First-principles data

magnesium indium telluride MgIn2Te4 (P-42m, tetragonal) by LDA => unit-cell volume 232.1 Å³, number of atoms in the cell 7, volume per atom 33.16 Å³
terbium scandium silicide Tb2Sc3Si4 (P21/c, monoclinic) by r²SCAN => unit-cell volume (Z = 2) 367.9 Å³
MgZr6Sn intermetallic (P-6m2, hexagonal) by LDA => unit-cell volume 168.5 Å³, number of formula units Z 1
AgAsO3 (P-1, triclinic) by r2SCAN+rVV10 => unit-cell volume 420.3 Å³, number of formula units Z 6
ordered SnSi0.5Ge1.5N4 (Pm, monoclinic) by PET-OMat-S (machine-learned potential) => unit-cell volume (14 atoms) 190.5 Å³, volume per atom 13.61 Å³
YIn2Pb intermetallic (P4/mmm, tetragonal) by r²SCAN => unit-cell volume (Z = 1) 104.0 Å³, volume per atom 26.00 Å³
RbTlO2 (R-3m) by r²SCAN => unit-cell volume (hexagonal axes, Z = 3) 201.8 Å³, volume per atom 16.82 Å³
holmium platinum telluride Ho5Pt2Te2 (Cmcm, orthorhombic) by r²SCAN => unit-cell volume 940.0 Å³, number of atoms in the cell 36, volume per atom 26.11 Å³
HfNbWAl9 intermetallic (Fmm2, orthorhombic) by HSE06 => unit-cell volume 757.2 Å³, number of formula units Z 4
potassium magnesium cobalt fluoride K2MgCoF6 (Fm-3m, cubic) by r²SCAN => unit-cell volume 519.2 Å³, number of atoms in the cell 40
AgF6Te (Fm-3m, cubic) by PET-MAD-S 1.6 (machine-learned potential) => unit-cell volume 644.4 Å³, number of formula units Z 4
yttrium bismuth oxide Y2BiO2 (I4/mmm, tetragonal) by rMS-RPBEl => unit-cell volume 205.5 Å³, number of formula units Z 2, volume per atom 20.55 Å³
Y6Cu2AlIn3 intermetallic (I4mm, tetragonal) by r²SCAN => unit-cell volume 579.4 Å³, number of formula units Z 2
tin selenide SnSe2 (I-42d, tetragonal) by SevenNet-l3i5+D3(BJ) (machine-learned potential) => unit-cell volume 369.1 Å³, number of formula units Z 4
Al3Ni4 intermetallic (I4/mmm, tetragonal) by PET-OMat-S (machine-learned potential) => unit-cell volume 170.2 Å³, number of atoms in the cell 14, volume per atom 12.16 Å³
magnesium oxide MgO (P63/mmc, hexagonal) by r2SCAN+rVV10 => unit-cell volume 149.3 Å³, number of formula units Z 8
Os2ZrSn intermetallic (Fm-3m, cubic) by r²SCAN => unit-cell volume (16 atoms) 271.2 Å³
indium gallium aluminum antimonide InGaAlSb3 (Cc, monoclinic) by HSE06 => unit-cell volume 743.2 Å³, number of atoms in the cell 24
As2In3N (Imm2, orthorhombic) by PBE => unit-cell volume (Z = 2) 294.7 Å³, volume per atom 24.56 Å³
antifluorite Rb2Te by PBE => unit-cell volume 635.5 Å³, number of formula units Z 4
CRe2Si3Zr3 (P63/mcm, hexagonal) by r²SCAN => unit-cell volume (18 atoms) 267.8 Å³
magnesium aluminum selenide MgAl2Se4 (I-4, tetragonal) by PBEsol => unit-cell volume (Z = 2) 349.7 Å³
barium hafnium vanadium oxide BaHfV2O8 (C2/m, monoclinic) by r²SCAN => unit-cell volume 392.2 Å³, number of atoms in the cell 24
ordered GaP0.2As0.6Sb0.2 (Imm2, orthorhombic) by PET-OMAD-S (machine-learned potential) => unit-cell volume (20 atoms) 464.5 Å³
ClSTi (P-3m1, trigonal) by rev-vdW-DF2 => unit-cell volume (Z = 2) 119.0 Å³
AgSe3 (P4/mmm) by PBE+D4 => unit-cell volume 86.46 Å³, number of formula units Z 1
magnesium cadmium zinc telluride MgCd2Zn3Te6 (P3m1, trigonal) by PBEsol => unit-cell volume 370.6 Å³, number of atoms in the cell 12, volume per atom 30.88 Å³
WNiP (P-62m) by OFR2 => unit-cell volume (9 atoms) 109.1 Å³, volume per atom 12.12 Å³
Na3VO4·3H2O (R3, rhombohedral) by r2SCAN+U+rVV10 => unit-cell volume (hexagonal axes) 466.7 Å³, number of atoms in the cell 51
Ba4Au2AsP (P2/m) by HISS => unit-cell volume 305.3 Å³, number of formula units Z 1
ordered Mg0.5Zn0.5PbTe2 (Pmm2, orthorhombic) by HSE06 => unit-cell volume 311.1 Å³, number of atoms in the cell 8
O4SbSn (I-4m2, tetragonal) by MACE-MPA-0 (machine-learned potential) => unit-cell volume (12 atoms) 179.1 Å³